Rh3Co2 (space group C2/m, No. 12) by r2SCAN meta-GGA → energy above the hull (EAH) 57 meV per atom, cohesive energy 5.12 eV/atom, N(E_F) 1.12 per eV per atom, γ_band 13.15 mJ/(mol K²), crystallographic density D_x 11.02 g/cm³
orthorhombic BeSiN2 (space group Pna21) by r²SCAN, harmonic, at constant volume → lattice specific heat at 298 K in the harmonic approximation (r2SCAN) 50.0 J/(mol K)
Rh2Hf2La (space group I4/mmm, No. 139) by r2SCAN meta-GGA → energy above the hull (EAH) 53 meV per atom, cohesive energy 6.22 eV/atom, N(E_F) 0.81 per eV per atom, γ_band 9.50 mJ/(mol K²), crystallographic density D_x 10.46 g/cm³, formation energy E_f calculated with spin–orbit coupling (SOC) -0.714 eV/atom
In14Mg20K3 (space group Pm-3m, No. 221) by r2SCAN meta-GGA → energy above the hull (EAH) 0.0 meV per atom, cohesive energy 2.09 eV/atom, N(E_F) 0.21 per eV per atom, γ_band 18.5 mJ/(mol K²), crystallographic density D_x 3.98 g/cm³
Ga2InTi5 (space group I4/mcm, No. 140) by r2SCAN meta-GGA → energy above the hull (EAH) 66 meV per atom, cohesive energy 4.29 eV/atom, N(E_F) 0.53 per eV per atom, γ_band 10.08 mJ/(mol K²), crystallographic density D_x 5.87 g/cm³
AlMn8Hf3 (space group Cm, No. 8) by r2SCAN meta-GGA → energy above the hull (EAH) 66 meV per atom, cohesive energy 4.18 eV/atom, N(E_F) 0.69 per eV per atom, γ_band 19.4 mJ/(mol K²), crystallographic density D_x 9.01 g/cm³, formation energy E_f calculated with spin–orbit coupling (SOC) -0.139 eV/atom
Au4Sb (space group I4/m) by r2SCAN meta-GGA → energy above the hull (EAH) 107 meV per atom, cohesive energy 3.16 eV/atom, N(E_F) 0.26 per eV per atom, γ_band 3.10 mJ/(mol K²), crystallographic density D_x 15.88 g/cm³, formation energy E_f calculated with spin–orbit coupling (SOC) 0.101 eV/atom
TaTi5N6 (space group C2/m, No. 12) by r2SCAN meta-GGA → energy above the hull (EAH) 39 meV per atom, cohesive energy 6.82 eV/atom, N(E_F) 0.43 per eV per atom, γ_band 12.1 mJ/(mol K²), crystallographic density D_x 7.20 g/cm³, formation energy E_f calculated with spin–orbit coupling (SOC) -1.805 eV/atom
V2HfS2Se3Te (space group Cm, No. 8) by PBEsol+DMFT → electronic specific-heat coefficient γ 47.358 mJ/(mol K²)
amorphous Mg50Si50 oxide by r²SCAN+rVV10 (remark: a learned potential made the glass) → S_vib at T = 300 K 1.79 k_B per atom, zero-point energy (ZPE) 91.4 meV per atom
AuRu4Ti5 (space group P4/mmm, No. 123) by r2SCAN meta-GGA → energy above the hull (EAH) 47 meV per atom, cohesive energy 5.92 eV/atom, N(E_F) 0.46 per eV per atom, γ_band 10.9 mJ/(mol K²), crystallographic density D_x 9.33 g/cm³, formation energy E_f calculated with spin–orbit coupling (SOC) -0.725 eV/atom
GeP3 (space group R-3m, No. 166) by r²SCAN+rVV10 → vibrational entropy at 50 K 6.8 J/(mol K), vibrational entropy at 100 K 27.2 J/(mol K), vibrational entropy at 200 K 69.2 J/(mol K), vibrational entropy at 298 K 102.0 J/(mol K), vibrational entropy at 600 K 166.8 J/(mol K), vibrational entropy at 1000 K 216.4 J/(mol K)